First-principles data

- a-O66.67Te33.33, O vacancy: hybrid DFT (HSE06) (remark: this method failed its lab check; a learned potential made the glass) SD of the (+2/-2) level above EV over sites 0.15 eV